First-principles data

Task: estimate the r²SCAN result for the (311) Nb3GaSi surface in Cmmm.
Answer: surface energy 2.3 J/m²

Q: What does r²SCAN give for the (20-21) Hf2InN surface in P6_3/mmc?
A: The surface energy is 1.6 J/m².

Task: estimate the r²SCAN result for the (101) HfPo2O6 surface in Immm.
Answer: surface energy 0.7 J/m²

Task: estimate the r²SCAN result for the (10-14) RbBaNiIrO6 surface in R-3m.
Answer: surface energy 0.7 J/m²

Task: estimate the r²SCAN+U+rVV10 result for the (110) CuGeO3 surface in P2_1/c.
Answer: surface energy 1.2 J/m²

Task: estimate the r²SCAN result for the (0001) Ir2Pt6BeSi3 surface in R3m.
Answer: surface energy 1.9 J/m²

Q: What does GGA-PBEsol give for the (010) RuIr2Co surface in Cm (5.4 Å thick film)?
A: The surface energy is 3.5 J/m².

Q: What does r²SCAN+U give for the (001) Ba6Mn5O16 surface in Cmce (outermost layer a half-occupied layer of O, subsurface Mn)?
A: The surface energy is 0.9 J/m².

Q: What does r²SCAN give for the (110) Cu3PSe4 surface in Pmn2_1?
A: The surface energy is 0.2 J/m².

Experimentally, Ta (bcc, Im-3m) has a mean surface energy of 2.9 J/m² (value for 0 K).
Q: What does GGA-PBEsol give for the (210) surface of β-Ta in P42/mnm?
A: The surface energy is 2.9 J/m².

Task: estimate the r²SCAN result for the (110) rock-salt DySe surface (outermost layer a half-occupied layer of DySe, subsurface DySe).
Answer: surface energy 0.8 J/m²

Q: What does SOGGA give for the (100) PdAgF4 surface in C2/m (3.6 Å thick film) (remark: doubtful: it includes the strain energy of another functional's geometry)?
A: The surface energy is 0.2 J/m².

Task: estimate the r²SCAN+rVV10 result for the (010) surface of InGaBr4 in P2/c (ending in 2 Br over In).
Answer: surface energy 0.2 J/m²

Q: What does HSEsol give for the (11-20) InBiSe2 surface in R3m (8.4 Å thick film) (remark: doubtful: it includes the strain energy of another functional's geometry)?
A: The surface energy is 0.3 J/m².

Q: What does r²SCAN give for the (310) Co5Ir surface in C2/m (outermost layer Co5Ir, subsurface Co5Ir)?
A: The surface energy is 2.5 J/m².

Q: What does TM give for the (10-10) TiNi2Si6 surface in P-3m1 (6.4 Å thick film) (remark: doubtful: it includes the strain energy of another functional's geometry)?
A: The surface energy is 1.8 J/m².

Task: estimate the r²SCAN result for the (010) Ca3Ga2P4 surface in C2/c.
Answer: surface energy 0.7 J/m²

Q: What does r²SCAN give for the (001) Sc6Se2S3 surface in C2/m (outermost layer a half-occupied layer of Se, subsurface 3 Sc)?
A: The surface energy is 1.1 J/m².

Task: estimate the r²SCAN result for the (10-10) surface of Co2AlSi2 in P-3m1 (ending in half a plane of Al over CoSi).
Answer: surface energy 1.9 J/m²

Q: What does r²SCAN+rVV10 give for the (31-1) Ba2Ag2Sn surface in C2/c?
A: The surface energy is 0.7 J/m².

Task: estimate the r²SCAN result for the (010) surface of LiZr2N3 in Cmcm.
Answer: surface energy 1.3 J/m²

Q: What does HISS+SOC give for the (110) surface of IrRhIn2 in Fm-3m (4.5 Å film) (remark: doubtful: it includes the strain energy of another functional's geometry)?
A: The surface energy is 1.5 J/m².

Q: What does HSE12 give for the (001) Cr3Rh4 surface in C2/m (11.6 Å thick film) (remark: doubtful: it includes the strain energy of another functional's geometry)?
A: The surface energy is 2.3 J/m².

Task: estimate the r²SCAN result for the (311) surface of δ-TaN in Fm-3m (remark: perhaps lowered by a distortion).
Answer: surface energy 1.2 J/m²

Task: estimate the r²SCAN+rVV10 result for the (100) Tb2MgNi2 surface in P4/mbm (non-spin-polarized).
Answer: surface energy 1.5 J/m²

Q: What does r²SCAN+U give for the (112) AgFeV2O7 surface in P-1?
A: The surface energy is 0.5 J/m².

Q: What does GGA-PBEsol give for the (01-12) surface of Zr2NiAl3 in R-3m (no spin)?
A: The surface energy is 2.1 J/m².

Task: estimate the PET-OMat-S (machine-learned potential) result for the (110) ordered Hf0.25Zr0.5Ti0.25N surface in P4mm (11.2 Å thick film).
Answer: surface energy 1.1 J/m²

Task: estimate the r²SCAN result for the (11-21) Hf2Ni3Si surface in P6_3/mmc (non-spin-polarized).
Answer: surface energy 2.3 J/m²

Q: What does r²SCAN give for the (100) MgZr3 surface in Pm-3n?
A: The surface energy is 1.6 J/m².

Q: What does r²SCAN give for the (103) MnNiAl2 surface in P4/mmm?
A: The surface energy is 1.8 J/m².

Q: What does r²SCAN give for the (110) surface of OsAl2 in I4/mmm?
A: The surface energy is 2.2 J/m².